Q: What does a learned potential, harmonic, on a structure that the potential relaxed and DFT didn't give for ordered Sr0.5Ca0.5PbO3 in R3?
A: The wavenumber of the lowest-lying q = 0 optical phonon computed with an ML potential (negative for an unstable mode) is 103 cm^-1, the MLIP highest zone-center phonon frequency without the non-analytical correction is 583 cm^-1, the lowest phonon frequency at cell-doubling wavevectors from a machine-learning potential (negative if imaginary) is 45 cm^-1, the most negative phonon frequency (MLIP, 0 if no imaginary modes) is 0 cm^-1, the highest phonon wavenumber calculated with a machine-learning force field is 598 cm^-1 and the mean phonon frequency ⟨ω⟩ (MLIP) is 300 cm^-1.

Task: estimate the PET-OMat, harmonic, on a structure that the potential relaxed and DFT didn't result for K4FeTe3 in C2/c.
Answer: wavenumber of the lowest-lying q = 0 optical phonon computed with an ML potential (negative for an unstable mode) -20 cm^-1, MLIP highest zone-center phonon frequency without the non-analytical correction 199 cm^-1, lowest phonon frequency at cell-doubling wavevectors from a machine-learning potential (negative if imaginary) -20 cm^-1, most negative phonon frequency (MLIP, 0 if no imaginary modes) -20 cm^-1 and highest phonon wavenumber calculated with a machine-learning force field 199 cm^-1

Task: estimate the PET-MAD, harmonic, on a structure that the potential relaxed and DFT didn't result for Al2Ba2Te5 in Pbca.
Answer: wavenumber of the lowest-lying q = 0 optical phonon computed with an ML potential (negative for an unstable mode) 30 cm^-1, MLIP highest zone-center phonon frequency without the non-analytical correction 357 cm^-1, lowest phonon frequency at cell-doubling wavevectors from a machine-learning potential (negative if imaginary) 30 cm^-1, most negative phonon frequency (MLIP, 0 if no imaginary modes) 0 cm^-1, highest phonon wavenumber calculated with a machine-learning force field 357 cm^-1 and mean phonon frequency ⟨ω⟩ (MLIP) 129 cm^-1